Computed values

| formula | symmetry | method | result |
|---|---|---|---|
| CdCu | P-6m2 | mBEEF | conventional cell volume 32.55 Å³; number of formula units Z 1 |
| La2Rh5Zn12 | R-3m | r2SCAN meta-GGA | volume of the unit cell (hexagonal axes) 928.0 Å³; number of formula units Z 3 |
| matlockite-type lead fluorobromide | - | r2SCAN+rVV10 | unit cell volume 131.4 Å³; number of formula units Z 2 |
| monoclinic calcium pyroniobate | - | r2SCAN+rVV10 | unit cell volume 553.1 Å³; number of formula units Z 4 |
| Li2CP2 | I4/mmm | PET-OMat-S (machine-learned potential) | conventional cell volume 241.7 Å³; number of formula units Z 2 |
| Gd2NbO5 | Cm | r2SCAN meta-GGA | volume of the conventional unit cell 455.4 Å³; number of formula units Z 4 |
| copper(I) telluride | P-3m1 | r2SCAN+rVV10 | unit-cell volume (6 atoms) 112.2 Å³; volume per atom 18.70 Å³ |
| BaSrAgBi | F-43m | AM05 | volume of the unit cell (16 atoms) 539.2 Å³ |
| AlHf3N2 | P63/mmc | r2SCAN meta-GGA | unit-cell volume 170.9 Å³; number of formula units Z 2; volume per atom 14.24 Å³ |
| Ra2SrS3 | Immm | r2SCAN+rVV10 | unit cell volume 394.2 Å³; number of formula units Z 2 |
| sulvanite-type copper vanadium selenide | - | DFT-LDA | unit cell volume (Z = 1) 161.1 Å³ |
| PbZn2SSe2 | P-3m1 | PET-OMat-S (machine-learned potential) | conventional cell volume 129.7 Å³; number of atoms in the cell 6; volume per atom 21.61 Å³ |
| Rh2ZnGe | P4/mmm | DFT-LDA | volume of the conventional unit cell 52.59 Å³; number of atoms in the cell 4; volume per atom 13.15 Å³ |
| CsNa2AsSe4 | I-42m | HSE06 hybrid DFT | unit cell volume (Z = 2) 523.3 Å³; volume per atom 32.70 Å³ |
| Sr2ScNbO6 | C2/m | r2SCAN meta-GGA | unit cell volume 262.1 Å³; number of atoms in the cell 20 |
| Sc3Hf3MnSe2 | P-62m | r2SCAN+rVV10 | volume of the unit cell 171.8 Å³; number of atoms in the cell 9; volume per atom 19.09 Å³ |
| HfTi3O8 | Immm | DFT (PBEsol) | cell volume (24 atoms) 262.3 Å³ |
| CsAu2P | I41/amd | DFT (PBEsol) | unit cell volume (16 atoms) 564.1 Å³ |
| SbI3 | P-31m | DFT-LDA | unit-cell volume (Z = 2) 305.1 Å³ |
| KAgBr2 | R-3m | r2SCAN meta-GGA | cell volume (hexagonal axes, 12 atoms) 351.1 Å³ |
| Ca2CeWS6 | P4/mmm | DFT (PBEsol) | conventional cell volume 243.0 Å³; number of formula units Z 1; volume per atom 24.30 Å³ |
| CaInN | P63mc | r2SCAN meta-GGA | unit-cell volume (Z = 2) 111.1 Å³ |
| silver | Fm-3m | r2SCAN meta-GGA | cell volume (4 atoms) 69.45 Å³; volume per atom 17.36 Å³ |
| CoSb3 | Im-3 | r2SCAN meta-GGA | unit cell volume 742.7 Å³; number of atoms in the cell 32 |